Computed values

Formula	Symmetry	Functional	Result
rhombohedral Ag2IBr	No. 166	r2SCAN+rVV10	cell volume V (hexagonal axes) 309.0 Å³; number of formula units Z 3; volume per atom 25.75 Å³
β-Li3TaO4	No. 15	r²SCAN	unit cell volume 595.2 Å³; number of atoms in the cell 64; volume per atom 9.300 Å³
monoclinic Mg3ZnSe3Te	No. 6	r²SCAN	unit cell volume 216.2 Å³; number of formula units Z 1
tetragonal LaNi2Sn2	No. 129	r²SCAN	cell volume V 203.1 Å³; number of atoms in the cell 10; volume per atom 20.31 Å³
tetragonal TiWIr6	No. 123	mBEEF	unit cell volume (8 atoms) 110.9 Å³
cubic AgS2	No. 205	PBEsol	unit cell volume 227.3 Å³; number of atoms in the cell 12
monoclinic Sc3Cu4Ga7	No. 12	r²SCAN	unit cell volume (28 atoms) 438.2 Å³; volume per atom 15.65 Å³
trigonal InGa2ScN4	No. 156	PET-OMat-S (machine-learned potential)	unit cell volume (8 atoms) 108.5 Å³
trigonal NaInHfF6	No. 163	r²SCAN	conventional cell volume (18 atoms) 330.8 Å³
rhombohedral Li4SmY3S8	No. 166	r²SCAN	cell volume (hexagonal axes, 48 atoms) 993.1 Å³
face-centered cubic Ti	-	rMS-RPBEl	cell volume (4 atoms) 70.39 Å³
orthorhombic LaAuO3	No. 57	r²SCAN	unit cell volume (20 atoms) 302.6 Å³
rhombohedral MnGa	No. 166	r²SCAN	unit cell volume (hexagonal axes, Z = 39) 1136 Å³
rhombohedral InGaPSb	No. 160	PBEsol	cell volume V (hexagonal axes) 323.3 Å³; number of formula units Z 3
orthorhombic TeI3Cl	No. 31	optB86b-vdW	unit cell volume 389.5 Å³; number of formula units Z 2
MgZrIrIn	F-43m	vdW-DF	cell volume V 303.0 Å³; number of formula units Z 4
tetragonal Cd2AsI	No. 122	PBEsol	conventional cell volume 526.4 Å³; number of atoms in the cell 16
BaZn2N2	P-3m1	PET-OMAD-S (machine-learned potential)	cell volume V (Z = 1) 71.88 Å³; volume per atom 14.38 Å³
tetragonal TiNbSi2P2	No. 99	r²SCAN	unit-cell volume (Z = 1) 89.64 Å³; volume per atom 14.94 Å³
hexagonal Tm3Mn3Ga2Si	No. 189	r²SCAN	volume of the conventional unit cell (Z = 1) 172.5 Å³
tetragonal Yb2InGe2	No. 127	r²SCAN	cell volume V 226.4 Å³; number of atoms in the cell 10
CoCuAl2	Fm-3m	PET-OMat-S (machine-learned potential)	unit-cell volume 198.4 Å³; number of formula units Z 4
tetragonal MnTl2SnPo4	No. 121	r2SCAN+rVV10	unit cell volume (16 atoms) 540.3 Å³
rhombohedral Ni2Te	No. 166	r²SCAN	volume of the unit cell (hexagonal axes, Z = 6) 327.1 Å³